First-principles data

Task: estimate the revTPSS result for Rb2K2OBr2 [I4/mmm].
Answer: conventional cell volume (14 atoms) 481.7 Å³

Q: What does DFT (r2SCAN) give for MgNbCo2 [Fm-3m]?
A: The conventional cell volume is 218.6 Å³, the number of atoms in the cell is 16 and the volume per atom is 13.66 Å³.

Q: What does MACE-MPA-0 (machine-learned potential) give for MgRh4CoGa2 [P4/mmm]?
A: The conventional cell volume (Z = 1) is 111.6 Å³ and the volume per atom is 13.96 Å³.

Q: What does DFT-PBEsol give for Mn2Co3Si [P6_3/mmc]?
A: The conventional cell volume is 136.1 Å³ and the number of formula units Z is 2.

Task: estimate the r2SCAN+rVV10 result for BaTiSi3O9 [P63].
Answer: conventional cell volume (28 atoms) 391.2 Å³

Q: What does r2SCAN-L give for USb [Fm-3m]?
A: The conventional cell volume is 256.5 Å³ and the number of atoms in the cell is 8.

Q: What does DFT (r2SCAN) give for Hg4Zn3Cd3S6Te4 [Cm]?
A: The conventional cell volume is 1093 Å³ and the number of atoms in the cell is 40.

Task: estimate the DFT (r2SCAN) result for NaBC2O6 [I-42d].
Answer: conventional cell volume 459.6 Å³ and number of atoms in the cell 40

Task: estimate the CHGNet 0.3.0 (machine-learned potential) result for Ge [P4_32_12] (remark: doubtful: it relaxed to a cell whose proportions differ from the given one's by over 8%).
Answer: conventional cell volume (12 atoms) 250.9 Å³ and volume per atom 20.91 Å³

Task: estimate the DFT (r2SCAN) result for LiCuHfS3 [Cmc2_1].
Answer: conventional cell volume (24 atoms) 448.1 Å³

Q: What does r2SCAN+rVV10 give for BTaC2 [P6_3mc]?
A: The conventional cell volume is 84.62 Å³ and the number of atoms in the cell is 8.

Task: estimate the DFT (r2SCAN) result for Li5Bi [R-3m].
Answer: conventional cell volume (hexagonal axes, 36 atoms) 699.1 Å³

Task: estimate the DFT-PBEsol result for CaAg2SnSe4 [I-4].
Answer: conventional cell volume (16 atoms) 457.7 Å³

Q: What does DFT (r2SCAN) give for TcRu3Ge4 [P21]?
A: The conventional cell volume is 229.4 Å³, the number of atoms in the cell is 16 and the volume per atom is 14.34 Å³.

Task: estimate the DFT (r2SCAN) result for L12 Mg3Sn.
Answer: conventional cell volume (4 atoms) 88.40 Å³

Task: estimate the hybrid DFT (HSE06) result for MnFe3Co3Pt [P4mm] (remark: not the ground state; doubtful: it relaxed to a cell whose proportions differ from the given one's by over 8%).
Answer: conventional cell volume 105.4 Å³ and number of formula units Z 1

Q: What does r2SCAN+U give for RbCuPuCl5 [C2/c]?
A: The conventional cell volume (32 atoms) is 990.7 Å³.

Q: What does DFT-PBE give for VMnCrAlO6 [R3]?
A: The conventional cell volume (hexagonal axes) is 295.7 Å³, the number of formula units Z is 3 and the volume per atom is 9.856 Å³.

Q: What does DFT (r2SCAN) give for Ba8Ni6N7 [C2/c]?
A: The conventional cell volume (84 atoms) is 1814 Å³ and the volume per atom is 21.60 Å³.

Task: estimate the EAM (force field) result for TiAg [P4/nmm].
Answer: conventional cell volume (4 atoms) 70.81 Å³

Task: estimate the PBE+U result for LiLa4NiO8 [Cmmm].
Answer: conventional cell volume 367.9 Å³ and number of formula units Z 2

Q: What does DFT (r2SCAN) give for CoBe3 [Fm-3m]?
A: The conventional cell volume is 131.2 Å³, the number of atoms in the cell is 16 and the volume per atom is 8.200 Å³.

Task: estimate the DFT (r2SCAN) result for Na3InF6 [P21/c].
Answer: conventional cell volume 265.6 Å³ and number of formula units Z 2

Task: estimate the DFT (r2SCAN) result for Li2ZrS3 [C2/c].
Answer: conventional cell volume (Z = 4) 428.4 Å³ and volume per atom 17.85 Å³